First-principles data

We ran r²SCAN+rVV10 on Ge–Si–Sb–Se glass (20 at.% Ge, 28 at.% Si, 18 at.% Sb and 34 at.% Se) (remark: a learned potential made the glass) and found that its mass density (ρ) is 4.345 g/cm^3, its Young's modulus is 37.613 GPa, its CN_avg is 3.160, its mean bond length is 2.477 Å and its formation energy relative to the pure elements is -0.070 eV/atom.
We ran r2SCAN on cubic perovskite CaCoH₃ and found that its calculated density is 3.87 g/cm^3, its decomposition energy ΔE_d (compound minus competing phases) is 5 meV/atom and its cohesive energy is 3.28 eV/atom.
We ran r2SCAN on Na₂AuBi₂ in C2/m, No. 12 and found that its calculated density is 7.75 g/cm^3, its decomposition energy ΔE_d (compound minus competing phases) is 30 meV/atom, its cohesive energy is 2.35 eV/atom and its D(E_F) is 0.33 per eV per atom.
When KBa₂RuNb₂O₉ in P2/m, No. 10 is calculated with r2SCAN, the calculated density is 6.25 g/cm^3, the cohesive energy is 6.01 eV/atom and the D(E_F) is 0.101 per eV per atom.
We ran r²SCAN+U on WO in P4₂/mmc, No. 131 and found that its calculated density is 12.68 g/cm^3 and its decomposition energy ΔE_d (compound minus competing phases) is 638 meV/atom.
When Ge–Sb–Te glass (9 at.% Ge, 16 at.% Sb and 75 at.% Te) is calculated with r²SCAN+rVV10 (remark: a learned potential made the glass), the mass density (ρ) is 5.709 g/cm^3, the Young's modulus is 20.458 GPa, the CN_avg is 2.560, the mean bond length is 2.820 Å and the formation energy relative to the pure elements is 0.053 eV/atom.
We ran r2SCAN on ZnGeTeO6 in P312 and found that its calculated density is 6.19 g/cm^3, its decomposition energy ΔE_d (compound minus competing phases) is 9 meV/atom and its cohesive energy is 4.17 eV/atom.
We ran r²SCAN+rVV10 on Ge–Te–Se glass (23 at.% Ge, 9 at.% Te and 68 at.% Se) (remark: a learned potential made the glass) and found that its mass density (ρ) is 4.32 g/cm^3.
We ran r²SCAN+U on MgTi2O4 in I41/a and found that its calculated density is 3.89 g/cm^3 and its decomposition energy ΔE_d (compound minus competing phases) is -13 meV/atom. In experiments on MgTi2O4 (spinel, Fd-3m), the density is 4.05 g/cm³ (pycnometry).
We ran r2SCAN on Sc₅Pt₂Bi in I4/mcm, No. 140 and found that its calculated density is 7.90 g/cm^3, its decomposition energy ΔE_d (compound minus competing phases) is 38 meV/atom, its cohesive energy is 5.18 eV/atom and its D(E_F) is 0.92 per eV per atom.
When Bi₃ScO₆ in R-3, No. 148 is calculated with r2SCAN, the calculated density is 7.95 g/cm^3, the decomposition energy ΔE_d (compound minus competing phases) is 59 meV/atom and the cohesive energy is 4.66 eV/atom.
We ran r²SCAN+U on Li₃MnF₆ in P1, No. 1 and found that its calculated density is 3.18 g/cm^3 and its decomposition energy ΔE_d (compound minus competing phases) is 17 meV/atom.
We ran r²SCAN+rVV10 on PtInF₆ in C2/m, No. 12 (remark: elastically unstable) and found that its calculated density is 6.34 g/cm^3.
When NiMo₅ in Cmmm, No. 65 is calculated with r2SCAN, the calculated density is 9.959 g/cm^3, the avg. NN distance r_NN is 2.664 Å, the a-axis length is 4.453 Å, the cell parameter along the b axis is 9.195 Å, the length of lattice vector c is 4.385 Å and the mean bond length between the Ni site and its 8 nearest neighbours is 2.700 Å.
When Hf4C2S3 in R3m is calculated with r2SCAN, the calculated density is 9.19 g/cm^3, the decomposition energy ΔE_d (compound minus competing phases) is 93 meV/atom, the cohesive energy is 6.96 eV/atom and the D(E_F) is 0.50 per eV per atom.
We ran r²SCAN+rVV10 on amorphous Al49Y36Si15 oxide (remark: a learned potential made the glass) and found that its mass density (ρ) is 3.781 g/cm^3, its Young's modulus is 110.452 GPa, its average cation coordination is 5.050, its mean bond length is 2.012 Å and its formation energy relative to the pure elements is -3.413 eV/atom.